{"formula": "glassy (SnO2)0.864(Ga2O3)0.136", "xc": "r²SCAN+rVV10", "remark": "a learned potential made the glass", "ρ [g/cm³]": 6.35}
{"formula": "Bi2IrTe5", "sg": "C2/m", "xc": "r²SCAN+rVV10", "mass density [g/cm³]": 8.46, "energy relative to competing phases [meV/atom]": 53, "cohesive energy [eV atom⁻¹]": 3.39, "electronic DOS g(EF) [per eV per atom]": 0.13}
{"formula": "Cd3O2S", "sg": "#9", "xc": "DFT (r2SCAN)", "mass density [g/cm³]": 5.91, "energy relative to competing phases [meV/atom]": 88, "cohesive energy [eV atom⁻¹]": 2.99}
{"formula": "amorphous Hf43Ti31Zr26 oxide", "xc": "r²SCAN+rVV10", "remark": "a learned potential made the glass", "ρ [g/cm³]": 6.850, "Young's modulus of elasticity [GPa]": 135.270, "average cation coordination": 6.227, "bond length (mean) [Å]": 2.067, "energy of formation from the elements [eV atom⁻¹]": -3.584}